Simulation summary

At the r2SCAN+U level, MnMg4Ge3O12 (No. 148) shows an energy of formation of -2.42 eV/atom.
According to r2SCAN + spin-orbit coupling, Ge3Te2Se (No. 12) (remark: The undoped crystal's own electrons and holes change the coefficient by 10 μV/K or more up to 10¹⁸ per cm³ at 300 K, up to 10¹⁹ at 600 K and up to 10²⁰ at 900 K, and the second set's often at heavier doping and lower temperature too. Those values hang on the gap, and on giving electrons and holes the same relaxation time. r2SCAN usually makes a gap too narrow. HSE06 gives these bands a gap of 0.31 eV) has a undoped conductivity over relaxation time (third, 300 K) of 0.36 ×10¹⁸ per Ω m s, a undoped conductivity over relaxation time (third, 600 K) of 2.9 ×10¹⁸ per Ω m s and a undoped conductivity over relaxation time (third, 900 K) of 8.7 ×10¹⁸ per Ω m s.
According to PBEsol, neutral Vac_Sc in La-Sc-Ni-Sn compound LaScNi2Sn2 (No. 12) (24-atom cell) has a density of states within about 0.4 eV of the Fermi level of 0.730 states/eV per atom.
According to r2SCAN+rVV10, C8H16N2O4 (No. 14) has a mean electron mass of 18.00 m_e.
According to r2SCAN, Al2MoO6 (aluminum molybdenum oxide) (No. 136) (at 300 K) has a cubic forces at classical thermal displacements percent of harmonic of 13, a four phonon percent of heat carrying phonons scattering of 5 and a tunnelling percent of conductivity of 7.
According to r2SCAN, LaCuAl (P21/c) has a width of hyperbolic range of 0.00 eV and a mean interband ε2 from 800 to 2500 nm of 39.
According to r2SCAN, Y2ScRu5B2 (yttrium scandium ruthenium boride) (No. 127) has a width of hyperbolic range of 0.00 eV and a mean interband ε2 from 800 to 2500 nm of 47.
At the r2SCAN+rVV10 level, PtTeCl (No. 131) shows a field gradient Vzz (Te) of 4.51 ×10²¹ V/m², a field gradient's asymmetry (Te) of 0.75, a field gradient Vzz (Cl) of -16.2 ×10²¹ V/m², a field gradient's asymmetry (Cl) of 0.46, a quadrupole coupling size (Cl) of 32.0 MHz and a highest NQR line (Cl) of 16.6 MHz.
At the r2SCAN+rVV10 level, C2/c Cu6Sn5(001) on C2/c SrSiO3(100), fit 2 shows a shortest distance across of 1.91 Å and an interface dipole of 1.51 eV.
At the TASK level, Mg3Mn3Se2Te4 (P3m1) shows a largest spin moment on one atom of 4.570 μB.
At the r2SCAN+U+rVV10 level, C5H18N2O21Se6V3 (No. 1) shows an elastic constant (C11) of 55.7 GPa, an elastic constant (C12) of 16.8 GPa, an elastic constant (C13) of 20.1 GPa, an elastic constant (C22) of 64.8 GPa, an elastic constant (C23) of 22.7 GPa and an elastic constant (C33) of 54.1 GPa.
According to r2SCAN + spin-orbit coupling, the Mn-Ni compound MnNi5 (No. 8) has a spin magnetisation of 1.27 T.
At the r2SCAN with HSE06 band edges level, Vac_O in InLi4AsO6 (No. 5) (site 4c at 0.22 0.15 0.28) (remark: further charges may be stable) shows an emission width at 300 K (hole capture at charge 0) of 0.72 eV.
According to r2SCAN+rVV10, La6SeBr8 (No. 148) has a nearest neighbours (La–Se) of 2.93 Å and a nearest neighbours (La–Br) of 3.00 Å.
According to HSE06, a H_i-Be_Ga pair in GaAs (gallium arsenide) has a binding energy (positive if they attract) (Fermi level at the valence band's top) of 0.69 eV, a binding energy (positive if they attract) (Fermi level at mid-gap) of 0.69 eV, a binding energy (positive if they attract) (Fermi level at the conduction band's bottom) of -0.19 eV and a binding energy (positive if they attract) (between neutral defects) of 2.04 eV.
According to SevenNet-l3i5+D3(BJ) (machine-learned potential), Zr3S2Se4 (R3) has a volume of 23.9 Å³/atom.
According to r2SCAN+rVV10, Sr2IrC (strontium iridium carbide) (No. 71) has a reflectance (450 nm) of 37 %, a reflectance (550 nm) of 39 %, a reflectance (633 nm) of 46 % and a reflectance (650 nm) of 48 %.
According to r2SCAN, the Sr-Ag-Au compound Sr3Ag3Au8 (No. 71) has a mean interband ε2 from 800 to 2500 nm of 36.
According to r2SCAN, CaLaCu4Si2 (calcium lanthanum copper silicide) (No. 187) has an energy above hull of 68 meV/atom, a cohesive energy of 4.24 eV/atom and a density of 5.57 g/cm³.
At the r2SCAN level, the La-Mg-Pd-Au compound La3Mg3Pd2Au (No. 189) shows an interband ε2 (0.5 eV) of 86, an interband ε2 (0.75 eV) of 52, an interband ε2 (1 eV) of 35, an interband ε2 (1.25 eV) of 21, an interband ε2 (1.5 eV) of 24 and an interband ε2 (2 eV) of 14.
At the PBEsol level, SrBaAsI (No. 160) (+0.8% biaxial strain in the (11-20) plane) shows a calculated band gap of 1.22 eV.
At the PBEsol level, Si2GeSn (P3m1) shows a volume of 23.8 Å³/atom.
According to r2SCAN+rVV10, C12H12CoN10O2 (No. 41) has a field gradient Vzz (Co) of -17.1 ×10²¹ V/m², a field gradient's asymmetry (Co) of 0.43, a quadrupole coupling size (Co) of 174 MHz and a highest NQR line (Co) of 36.5 MHz.
At the r2SCAN level, Gd3Ni13B2 (gadolinium nickel boride) (No. 191) (remark: metallic, and in good metals electrons carry most of the heat) shows a bulk over shear modulus of 2.09, a longitudinal sound speed of 5.46 km/s, a transverse sound speed of 2.95 km/s, a mean sound speed of 3.29 km/s, a Debye temperature of 421 K and a minimum lattice thermal conductivity of 1.2 W/(m K).